{"compound": "ordered CaMgSe₀.₂₅S₀.₂₅Te₁.₅", "space_group": "Pm", "method": "PET-MAD-S 1.6 (machine-learned potential)", "conventional cell volume [Å³]": 544.3, "number of atoms in the cell": 16}
{"compound": "K₃CoAs₂", "space_group": "C2/m", "method": "DFT-r2SCAN", "conventional cell volume (Z = 4) [Å³]": 727.7}
{"compound": "NaLi₂Sb", "space_group": "Fm3̄m", "method": "DFT-r2SCAN", "conventional cell volume (Z = 4) [Å³]": 314.7}
{"compound": "NaBO₂", "space_group": "P2₁/c", "method": "DFT-PBEsol", "conventional cell volume [Å³]": 179.2, "number of atoms in the cell": 16}
{"compound": "Co₂NiSi₆", "space_group": "Immm", "method": "SevenNet-l3i5 (machine-learned potential)", "conventional cell volume (18 atoms) [Å³]": 232.0, "volume per atom [Å³]": 12.89}
{"compound": "Fe₂CoPt", "space_group": "R3m", "method": "DFT-PBE", "conventional cell volume (hexagonal axes, Z = 3) [Å³]": 155.4, "volume per atom [Å³]": 12.95}
{"compound": "W₃TiS₇Se", "space_group": "P3m1", "method": "rev-vdW-DF2", "conventional cell volume [Å³]": 221.8, "number of atoms in the cell": 12}
{"compound": "LiNbO3-type ZnSnO3", "space_group": "R3c", "method": "DFT-HSE06", "conventional cell volume (hexagonal axes, Z = 6) [Å³]": 338.2}
{"compound": "B1 PbTe", "method": "DFT-HSE06", "conventional cell volume (8 atoms) [Å³]": 276.7}
{"compound": "NaAcNbN₃", "space_group": "C2/c", "method": "DFT-r2SCAN", "conventional cell volume [Å³]": 361.9, "number of formula units Z": 4}
{"compound": "Hf", "space_group": "I4̄3d", "method": "DFT-r2SCAN", "conventional cell volume [Å³]": 358.6, "number of atoms in the cell": 16}
{"compound": "Rb2GeVF6", "space_group": "Fm-3m", "method": "r²SCAN+U", "conventional cell volume (Z = 4) [Å³]": 638.8, "volume per atom [Å³]": 15.97}
{"compound": "LaHfSbO₅", "space_group": "P2/m", "method": "r²SCAN+rVV10", "conventional cell volume [Å³]": 241.3, "number of atoms in the cell": 16}
{"compound": "LuPt₅", "space_group": "P6/mmm", "method": "PET-OMat-S (machine-learned potential)", "conventional cell volume [Å³]": 109.0, "number of formula units Z": 1}
{"compound": "Fr₂CaH₄", "space_group": "I4/mmm", "method": "r²SCAN+SOC", "conventional cell volume (14 atoms) [Å³]": 338.3}
{"compound": "MgZr₄N₅", "space_group": "Immm", "method": "DFT-PBEsol", "conventional cell volume [Å³]": 231.1, "number of atoms in the cell": 20}